compound  space group  system  functional  remark  result
RuYNaH₆  F-43m  antisite Y on the Ru sublattice (Y_Ru)  DD-RSH-CAM  further charges may be stable  transition level above valence band (+1/0) 3.90 eV; transition level below conduction band (+1/0) 1.17 eV
TbKS₂  R-3m  native K interstitial (Kᵢ)  r2SCAN+rVV10 with HSE06 band edges  4f levels left out  transition level above valence band (+1/0) 3.13 eV; transition level below conduction band (+1/0) 0.06 eV
IrRhHf₂As₂  Pm  Sn on the As site (Sn_As), site 1b at 0.62 0.5 0.38  HSE06 hybrid DFT  -  transition level above valence band (0/-1) 0.01 eV; transition level below conduction band (0/-1) 0.55 eV
Ti₂Tm₂O₇  Fd-3m  native Tm interstitial (Tmᵢ)  r2SCAN with HSE06 band edges  further charges may be stable; 4f levels left out  transition level above valence band (+3/+1) 3.60 eV; transition level below conduction band (+3/+1) 0.81 eV